| Crystal | Symmetry | Method | Highest electromechanical coupling k² in the thickness-shear mode [%] | Maximum e31,f [C/m2] | Largest energy harvesting figure of merit e31,f²/ε [GPa] |
|---|---|---|---|---|---|
| MgMnGaO4 | P4122 | r2SCAN+U and HSE06 | 0.0 | 0.00 | 0 |